Simulation summary

TPSS run on Co2GaZn (space group Fm-3m) finished: cell volume = 182.7 Å³, number of atoms in the cell = 16, volume per atom = 11.42 Å³
PET-MAD-S 1.6 (machine-learned potential) run on Mo3NbTi2 (space group R-3m) finished: cell volume (hexagonal axes) = 311.3 Å³, number of atoms in the cell = 18
HSE06 run on AuRhS2 (space group P2/c) finished: cell volume (8 atoms) = 147.4 Å³
PBE run on Co9Ga4Nd (space group I4/mcm) finished: cell volume = 746.5 Å³, number of formula units Z = 4
r2SCAN run on Be4TiZr (space group F-43m) finished: cell volume = 293.8 Å³, number of formula units Z = 4
r2SCAN run on B2Nb4SbSn (space group P-6m2) finished: cell volume = 131.9 Å³, number of atoms in the cell = 8, volume per atom = 16.49 Å³
PET-OMat-S (machine-learned potential) run on ordered PbS0.25Te0.75 (space group C2/m) finished: cell volume = 531.1 Å³, number of atoms in the cell = 16
PBEsol run on Na2LiCu3Ge6 (space group R32) finished: cell volume (hexagonal axes) = 756.4 Å³, number of formula units Z = 3
PBE run on CuLi2Mn3O8 (space group C2/m) finished: cell volume (28 atoms) = 282.5 Å³, volume per atom = 10.09 Å³
BEEF-vdW run on As2Ni2Sr (space group I4/mmm) finished: cell volume = 185.8 Å³, number of atoms in the cell = 10
r2SCAN run on Al5PSb4 (space group I-4) finished: cell volume = 548.7 Å³, number of formula units Z = 2, volume per atom = 27.43 Å³
r2SCAN+rVV10 run on Sc2H2BrCl3 (space group P3m1) finished: cell volume = 138.9 Å³, number of formula units Z = 1, volume per atom = 17.36 Å³
optB86b-vdW run on GaLaNi (space group P-6m2) finished: cell volume = 62.90 Å³, number of formula units Z = 1
LDA run on InAlTe2 (space group I-42d) finished: cell volume (16 atoms) = 486.5 Å³
PBEsol run on Cd5Se4Te (space group I-4m2) finished: cell volume = 587.4 Å³, number of formula units Z = 2, volume per atom = 29.37 Å³
r2SCAN run on GaNbO6Sr2 (space group Fm-3m) finished: cell volume = 491.6 Å³, number of atoms in the cell = 40, volume per atom = 12.29 Å³
MACE-MPA-0 (machine-learned potential) run on IrNi3Ge2Si2 (space group Pm) finished: cell volume = 108.1 Å³, number of atoms in the cell = 8
r2SCAN+rVV10 run on Na2LiSbSe3 (space group Pna21) finished: cell volume (28 atoms) = 733.3 Å³, volume per atom = 26.19 Å³
MS-PBEl run on Heusler Cu2InSc (space group Fm-3m) finished: cell volume = 259.3 Å³, number of atoms in the cell = 16
r2SCAN run on C3Ge6Si5 (space group Cm) finished: cell volume (Z = 2) = 466.0 Å³
r2SCAN run on Ga2Mn3SiY3 (space group P-62m) finished: cell volume = 181.2 Å³, number of formula units Z = 1
r2SCAN+rVV10 run on Ca2Cl5Cs (space group I4/mcm) finished: cell volume (32 atoms) = 875.8 Å³
PBEsol run on mullite-type Al2Bi2Ga2O9 finished: cell volume = 371.1 Å³, number of atoms in the cell = 30
r2SCAN+U run on CrO6ScTe (space group P-31c) finished: cell volume = 201.4 Å³, number of formula units Z = 2
GFN1-xTB (tight binding) run on Al3Ga2InP6 (space group Cm) finished: cell volume (24 atoms) = 538.7 Å³, volume per atom = 22.45 Å³
r2SCAN run on D022 Al3Ta (space group I4/mmm) finished: cell volume = 125.1 Å³, number of formula units Z = 2
PBE run on GaInSc2Zr2 (space group P-6m2) finished: cell volume = 129.5 Å³, number of formula units Z = 1
PET-OMAD-S (machine-learned potential) run on CoTa2 (space group I4/mcm) finished: cell volume = 180.8 Å³, number of formula units Z = 4, volume per atom = 15.07 Å³
r2SCAN+rVV10 run on Cl3Cr (space group P3212) (remark: doubtful: the cell's symmetry or starting geometry may have kept it from a lower structure) finished: cell volume (Z = 6) = 575.4 Å³
r2SCAN run on AuCsSe2Zn (space group Cmme) finished: cell volume (Z = 4) = 585.7 Å³
r2SCAN+rVV10 run on MnIrTe4 (space group P2/m) finished: cell volume (Z = 1) = 152.2 Å³
PET-OMat-S (machine-learned potential) run on B4Ir5 (space group P63/mmc) finished: cell volume (18 atoms) = 203.6 Å³